Sc5GeTe4 (I4/m, #87) / r2SCAN / elastic constant C16: 8.3 GPa
Sr6Co3FeO12 (C2, #5) / r2SCAN+U (remark: elastically unstable) / elastic constant C44: 46.5 GPa / elastic constant C55: 84.3 GPa / elastic constant C66: 15.3 GPa / elastic constant C15: 16.2 GPa / elastic constant C25: -17.0 GPa / elastic constant C35: -2.6 GPa
B-vanadium(V) oxide (C2/c, #15) / r2SCAN / elastic constant C44: 41.8 GPa / elastic constant C55: 69.2 GPa / elastic constant C66: 73.0 GPa / elastic constant C15: -38.2 GPa / elastic constant C25: -0.5 GPa / elastic constant C35: -14.5 GPa
ScPdAl2 (Cmcm) / r2SCAN / elastic constant C44: 69.1 GPa / elastic constant C55: 95.6 GPa / elastic constant C66: 47.9 GPa